Crystal & Space group & System & Functional & Remark & Result \\
\hline
Sr3ErRhO6 & R-3c & at 300 K & r2SCAN & - & cutoff frequency for 50% of the phonon heat transport in 100 nm grains 81 1/cm; cutoff frequency for 90% of the phonon heat transport in 100 nm grains 198 1/cm \\
NiSi on top of Si(110), with Sb segregated at the interface & - & - & r2SCAN & - & specific interface energy γ$_i$ 1.40 J m⁻² \\
BaRh$_3$B$_2$ & P6/mmm, hexagonal & +2% biaxial strain in the (0001) plane & SevenNet-0 (machine-learned potential) & - & lowest optical-branch frequency at the BZ center (negative for an imaginary mode) 46.76 1/cm \\
Sc2YAlO6 & R-3 & - & PET-MAD-S 1.6+D3(BJ) (machine-learned potential) & - & lowest optical-branch frequency at the BZ center (negative for an imaginary mode) 151.7 1/cm; isotropic average of the lattice thermal conductivity tensor at room temperature 10.80 W/m·K; lattice thermal conductivity perpendicular to the c axis at room temperature 11.34 W/m·K; c-axis lattice thermal conductivity at room temperature 9.729 W/m·K; average lattice thermal conductivity of the isotopically pure crystal at room temperature 10.81 W/m·K \\
Zr$_4$N$_3$ & C2/m, monoclinic & - & r2SCAN with the coupling to phonons & - & electronic heat capacity coefficient calculated with r2SCAN, after any correction for spin-orbit interaction 8.91 mJ/(mol K²) \\
Ag$_6$Mo$_{10}$O$_{33}$ & P-1, triclinic & - & r2SCAN & - & second-order elastic constant C$_{11}$ 163 GPa; second-order elastic constant C$_{12}$ 37.2 GPa; second-order elastic constant C$_{13}$ 54.3 GPa; second-order elastic constant C$_{22}$ 73.3 GPa; second-order elastic constant C$_{23}$ 38.6 GPa; second-order elastic constant C$_{33}$ 109 GPa \\
Hg2HfBr6 & P-1 & - & r2SCAN+rVV10 & - & modulus of elasticity in shear 9 GPa; modulus of elasticity 22 GPa \\
Y5Rh4Ge10 & P4/mbm & - & r2SCAN & metallic, and in good metals electrons carry most of the heat & B/G 2.07; speed of sound (longitudinal) 5.12 km/s; v$_t$ 2.78 km/s; mean sound velocity v$_m$ 3.10 km/s; T$_D$ 346 K; lower limit of lattice thermal conductivity 0.83 W/m·K \\
Tl$_3$MgNi$_2$F$_9$ & P-3m1, trigonal & - & r2SCAN+U & - & average Bader charge of Tl 0.88 e; average Bader charge of Mg 1.80 e; average Bader charge of Ni 1.50 e; average Bader charge of F -0.83 e \\
I41/amd Sn(100) on Immm V3B4(110) & - & - & r2SCAN+rVV10 & - & work of separation W$_{sep}$ 2.45 J m⁻²; d$_{min}$ (film–substrate) 2.38 angstrom; Φ(Sn) − Φ(V$_3$B$_4$) -0.79 eV \\
C$_{24}$H$_{30}$Cl$_4$N$_4$O$_2$ & P-1, triclinic & - & r2SCAN+rVV10 & - & E$_{hull}$ 176 meV/atom; E$_{coh}$ per atom 4.70 eV atom⁻¹; ρ 1.44 g cm⁻³ \\
ordered SrAuP$_{0.5}$As$_{0.5}$ & P-6m2, hexagonal & -1.2% uniaxial strain along [11-20] & r2SCAN & - & atomic volume 23.9 Å³ per atom \\
Y2MgZn3Ga4 & P-4m2 & - & r2SCAN & - & bulk elastic modulus 80 GPa \\
Fe5GaPb2 & I4/mmm & - & LDA & - & average DOS within approximately ±0.2 eV of the Fermi level 0.891 states/eV per atom; spin polarization near E$_F$ -54.44 %; maximum local spin moment 2.546 μB \\
Au3Sn2Ge2 & C2/m & 119Sn Mössbauer spectrum & r2SCAN & - & Sn Mössbauer isomer shift with respect to CaSnO$_3$ or SnO$_2$ 2.72 mm/s; nuclear quadrupole splitting of Sn -1.05 mm/s; electric field gradient V$_{zz}$ at Sn 12.5 ×10²¹ V/m²; asymmetry parameter η of the Sn EFG tensor 0.31 \\
TiNiSnS3 & P21/m & sheet, 3 layers & rVV10 & - & cleaving energy 0.78 J m⁻² \\
LaScPt$_2$Sn$_2$ & P-3m1, trigonal & - & r2SCAN & - & ε$_2$ at 0.5 eV excluding the intraband (Drude) term 15; ε$_2$ at 0.75 eV excluding the intraband (Drude) term 24; ε$_2$ at 1 eV excluding the intraband (Drude) term 22; ε$_2$ at 1.25 eV excluding the intraband (Drude) term 22; ε$_2$ at 1.5 eV excluding the intraband (Drude) term 16; ε$_2$ at 2 eV excluding the intraband (Drude) term 14 \\
Ba7Ti2Nb4O21 & R-3m & at 300 K & r2SCAN & - & lattice thermal conductivity 3.2 W/m·K; κ$_L$ (isotopically pure) 3.2 W/m·K; lattice thermal conductivity at a crystallite size of 100 nm 2.5 W/m·K; phonon thermal diffusivity 1.3 mm²/s; C$_V$/V 2.38 MJ/(m³ K); anharmonic linewidth/frequency (heat-capacity-weighted, %) 2.3 \\
Nd$_2$V$_2$O$_4$(SeO$_3$)$_4$·H$_2$O & C2/c, monoclinic & - & r2SCAN shifted to the HSE06 gap & - & n(0) 1.95; ε$_{inf}$ 3.81; refractive index at a wavelength of 589 nm 2.00; optical anisotropy Δn in the long-wavelength limit 0.034; refractive-index anisotropy at 589 nm 0.046; V$_d$ 25 \\
Cu$_2$SiS$_3$ & Cmc2$_1$, orthorhombic & S vacancy, site 8b at 0.16 0.18 0.38 & r2SCAN with HSE06 band edges & further charges may be stable & ZPL energy for hole capture by the -1 charge state 1.64 eV; relaxation energy for hole capture in charge state -1 0.37 eV; average phonon energy for hole capture in charge state -1 26 meV; classical energy barrier for hole capture by multiphonon emission at charge -1 1.08 eV; emission maximum assuming radiative hole capture by a center of charge -1 1.27 eV; emission linewidth at room temperature for hole capture by the -1 charge state 0.34 eV \\
Ga2TeSe2 & I41md & (110) surface & r2SCAN+rVV10 & - & γ$_{surf}$ 0.53 J m⁻² \\
Y$_6$Bi$_2$SbTe$_3$ & C2/m, monoclinic & - & r2SCAN+rVV10 & - & unscreened Drude ħω_p 4.07 eV; unscreened plasma energy (minimum over polarisation directions) 3.79 eV; lowest-energy plasmon 1.29 eV; width of the transparent window on the high-energy side of the plasmon 0.00 eV; fraction of incident sunlight absorbed by an opaque specimen 59 %; daylight transmittance of a 10 nm film 49 % \\
HfZr$_2$NiCu$_2$In$_3$ & Amm2, orthorhombic & - & r2SCAN & - & magnitude of C$_Q$(Zr) 26.0 MHz; highest NQR transition frequency for Zr 7.54 MHz; electric field gradient V$_{zz}$ at Ni -2.99 ×10²¹ V/m²; asymmetry parameter η of the Ni EFG tensor 0.07; magnitude of C$_Q$(Ni) 11.7 MHz; highest NQR transition frequency for Ni 5.85 MHz \\
MnAuZn & P-62m, hexagonal & - & r2SCAN & - & unscreened Drude ħω_p 5.25 eV; unscreened plasma energy (minimum over polarisation directions) 5.12 eV; lowest-energy plasmon 12.00 eV; −ε$_1$/ε$_2$ at 633 nm 0.77; fraction of incident sunlight absorbed by an opaque specimen 32 %; daylight transmittance of a 10 nm film 28 % \\